Rh2IrAl3 (space group P4/mmm) by GGA-PBEsol => formation energy from the elements -1.04 eV per atom